DFT results

- TlBF4 (Pnma): r²SCAN+rVV10 cell volume 353.5 Å³, number of formula units Z 4
- rutile SnO2 (P42/mnm): PBEsol volume of the unit cell 76.50 Å³, number of formula units Z 2
- SnPb2Se2S (Fmm2, No. 42): MACE-MPA-0 (machine-learned potential) unit cell volume 682.5 Å³, number of formula units Z 4
- Al3Ga3N4P2 (Amm2): PBE+D3(BJ) unit cell volume 335.4 Å³, number of formula units Z 2
- VO (C2/m): r²SCAN+U volume of the unit cell (20 atoms) 213.0 Å³, volume per atom 10.65 Å³
- RuMnYGe2 (I-4m2, No. 119): PBEsol unit cell volume 168.2 Å³, number of formula units Z 2
- CsAgO (I4/mmm): r²SCAN+rVV10 unit-cell volume (Z = 8) 629.1 Å³
- CaNd4S5F4 (P4/nmm): r2SCAN unit-cell volume (28 atoms) 525.0 Å³
- Ag3Tb2CsSe5 (Cmcm, No. 63): r²SCAN+rVV10 unit cell volume 1144 Å³, number of atoms in the cell 44
- ThCr2Si2-type Cu2BaS2: r2SCAN volume of the conventional unit cell 191.1 Å³, number of formula units Z 2
- Ca5Pb6Bi4Te18 (C2/m): r²SCAN+rVV10 unit cell volume (Z = 2) 2251 Å³, volume per atom 34.11 Å³
- Pb8SnSi (Cm, No. 8): r2SCAN cell volume 773.9 Å³, number of formula units Z 2, volume per atom 38.69 Å³